Simulation summary

Sc<sub>4</sub>Pt<sub>2</sub>In<sub>5</sub> [P2/m] by DFT-r2SCAN => elastic stiffness constant C<sub>11</sub> 138 GPa, elastic stiffness constant C<sub>12</sub> 50.8 GPa, elastic stiffness constant C<sub>13</sub> 58.6 GPa, elastic stiffness constant C<sub>22</sub> 113 GPa, elastic stiffness constant C<sub>23</sub> 56.5 GPa, elastic stiffness constant C<sub>33</sub> 155 GPa
R-3m KBiS2(10-14) on F-43m YNiSb(110) by r²SCAN+rVV10 => interfacial work of separation 1.31 J m⁻², smallest cross-interface atomic separation 2.30 Å
K3LiMn2Cl9 [P-3m1] by DFT-HSE06 => theoretical energy gap for one spin direction 5.13 eV
Ca<sub>5</sub>Ag<sub>2</sub>Sn [I4/mcm] by DFT-r2SCAN => total DOS at the Fermi energy calculated with SOC 0.45 per eV per atom
Pt5SiP [P4/mmm] by MACE-MPA-0 (machine-learned potential) => lowest ω<sub>opt</sub>(Γ) (< 0 if imaginary) -160.0 cm^-1
LaAuAl<sub>4</sub>Ge<sub>2</sub> [R-3m] by DFT-r2SCAN => La-site V<sub>zz</sub> 1.07 ×10²¹ V/m², asymmetry parameter η of the La EFG tensor 0.00, La quadrupolar coupling magnitude 5.35 MHz, highest-frequency La NQR line 1.15 MHz, Ge-site V<sub>zz</sub> -3.67 ×10²¹ V/m², asymmetry parameter η of the Ge EFG tensor 0.00
Sr<sub>4</sub>Zn<sub>3</sub>F<sub>14</sub> [P-62m], n-type conduction by HSE06 + SOC => peak thermoelectric power factor per relaxation time at 300 K 3.1 ×10¹⁰ W/(m K² s), peak thermoelectric power factor per relaxation time at 600 K 8.6 ×10¹⁰ W/(m K² s), peak thermoelectric power factor per relaxation time at 900 K 15 ×10¹⁰ W/(m K² s)
VOBr [Pmmn] by r²SCAN+U+rVV10 => V–O nearest-neighbor distance 1.96 Å, V–Br nearest-neighbor distance 2.52 Å